First-principles data

Formula, Symmetry, Functional, Gravimetric heat capacity at constant volume (298 K) [J g⁻¹ K⁻¹]
monoclinic potassium gadolinium double tungstate, -, r2SCAN, 0.328
Ga3AlSb4, P-43m, r2SCAN+rVV10, 0.259
La3MnGaSe7, "P63, #173", r2SCAN+rVV10, 0.263
NaBaZrF7, "Pnma, #62", r2SCAN, 0.561